- Al3HfIr2NiTi2 in Amm2: r2SCAN spectral reflectance R(λ) at 450 nm 51 %, spectral reflectance R(λ) at 550 nm 53 %, spectral reflectance R(λ) at 633 nm 57 %, spectral reflectance R(λ) at 650 nm 57 %
- AgLa2Rh in R3m: r2SCAN interband ε_2 at 0.5 eV 78, interband ε_2 at 0.75 eV 38, interband ε_2 at 1 eV 30, interband ε_2 at 1.25 eV 18, interband ε_2 at 1.5 eV 20, interband ε_2 at 2 eV 17
- Ca2MgNSb in P4/mmm: LDA heat of formation -1.13 eV/atom
- HgPbSe2 in C2/m: LDA computed band-gap energy 0.00 eV
- ZnTe in F-43m, +1.5% shear strain between [001] and [110]: PBEsol frequency of the lowest Γ-point optical mode (negative values denote imaginary frequencies) 180.7 1/cm
- tetragonal LaVO4 in I41/amd: HSE06+BSE (remark: doubtful) E_B of the lowest-lying direct exciton 1.310 eV, lowest bright exciton energy 3.701 eV, n_BSE(589 nm) 2.059
- CsMnNaSe3 in P21/m: r2SCAN+rVV10 minimum Mn–Se interatomic distance 2.33 Å, minimum Na–Se interatomic distance 2.82 Å, minimum Cs–Se interatomic distance 3.60 Å
- GaSb/In0.5Al0.5As0.1875Sb0.8125 interface (substrate: GaSb(001)): HSE06 + SOC conduction band offset (second layer relative to the first layer) 0.186 eV, valence band offset (first layer relative to the second layer) 0.200 eV, computed band gap E_g of the first layer 0.589 eV, computed band gap E_g of the second layer 0.975 eV
- Cu3HfS2Se2 in Cmm2: AM05 volume per atom 21.6 Å^3/atom
- Al3CuLa2Pt4 in P-4m2: r2SCAN minimum Pt–Al interatomic distance 2.50 Å, minimum Pt–Cu interatomic distance 2.58 Å, minimum La–Pt interatomic distance 3.21 Å
- Au2CuSe4Ti in P21/m: r2SCAN+rVV10 density ρ 7.67 g/cm3, decomposition energy ΔE_d (compound minus competing phases) 56 meV/atom, cohesive energy of the solid 3.94 eV/atom, N(E_F) 0.14 per eV per atom
- P3S2SnY6 in C2/m: r2SCAN product of resistivity and electron mean free path along the least favourable axis 41.6 ×10⁻¹⁶ Ω m²
- Pd3Pt in Cmmm: PBEsol N(E) within ~0.2 eV of E_F 1.990 states/eV per atom, Fermi velocity averaged over the Fermi surface 2.737 10⁵ m/s, isotropically averaged Drude plasma energy 7.142 eV, (ρλ)_avg over directions 4.453 10⁻¹⁶ Ω m²
- CaO4Zn3 in Cm: r2SCAN Fröhlich α (electrons) 1.03, stabilisation energy of the electron polaron 69 meV, polaron effective mass m*_p (electron) 0.31 mₑ, hole Fröhlich coupling constant 3.53, binding energy of the hole polaron 245 meV, average energy of the polar longitudinal-optic modes 66 meV
- CrMnSb2 in P-3m1: r2SCAN saturation magnetization 0.95 T, spin polarisation P(E_F) 64 %
- LiAgNpBr6 in P-31c: r2SCAN+U spin splitting between the valence band edges 0.02 eV, E_CBM(opposite spin) − E_CBM 0.87 eV
- C2NiTb in Amm2: r2SCAN width of the photon-energy range with hyperbolic dispersion 0.58 eV, mean imaginary part of the interband dielectric function from 800 to 2500 nm 6.2
- BiInO4 in P2/c, 300 K: r2SCAN lattice thermal conductivity along the a axis within a single 100 nm grain 7.0 W m-1 K-1, b-axis lattice thermal conductivity of a single 100 nm grain 5.4 W m-1 K-1, intragrain lattice thermal conductivity along c for a grain size of 100 nm 7.8 W m-1 K-1
- beta-K2Te2, free holes: r2SCAN + SOC (remark: The undoped crystal's own electrons and holes change the coefficient by 10 μV/K or more up to 10¹⁹ per cm³ at 900 K, and the second set's often at heavier doping and lower temperature too. Those values hang on the gap, and on giving electrons and holes the same relaxation time. r2SCAN usually makes a gap too narrow. HSE06 gives these bands a gap of 1.19 eV) thermoelectric power (TEP) at 600 K with doping of 1e+18 per cubic centimetre 535 μV/K, thermoelectric power (TEP) at 600 K with doping of 1e+19 per cubic centimetre 342 μV/K, thermoelectric power (TEP) at 600 K with doping of 1e+20 per cubic centimetre 163 μV/K
- Al5PdY3 in P-62m: r2SCAN elastic constant C11 160 GPa, elastic constant C12 47.3 GPa, elastic constant C13 57.1 GPa, elastic constant C33 156 GPa, elastic constant C44 86.3 GPa
- Al4AsInSb4 in Cm: PBEsol frequency of the lowest Γ-point optical mode (negative values denote imaginary frequencies) 40.79 1/cm
- NbSbTi3 in P-1: r2SCAN computed band-gap energy 0.00 eV
- BiCl6InSr in P-31c: r2SCAN+rVV10 energy above the convex hull 109 meV/atom, cohesive energy of the solid 3.37 eV/atom, density ρ 3.50 g/cm3, energy of formation including the spin-orbit interaction -1.649 eV/atom
- C4Hf3Nb in Cmmm: LDA volume per atom 11.7 Å^3/atom